1. YIrIn4 [Pmma]: r2SCAN calculated band-gap energy 0.00 eV
2. rhombohedral Sc2ZrN2 [R-3m, No. 166]: HSE06 magnitude of the largest Sc magnetic moment within atomic spheres 0.11 μ_B
3. monoclinic MgFeO(PO4) [Cc, No. 9]: r2SCAN+U Néel temperature T_N 120 K, T_MF 500 K, T_CW -520 K, bandwidth of the spin-wave dispersion 51 meV, maximum magnon velocity v_max 26 km s⁻¹, minimum spin-wave velocity 3.2 km s⁻¹
4. monoclinic Cu3POSe3 [Cm, No. 8]: r2SCAN formation energy -0.41 eV atom⁻¹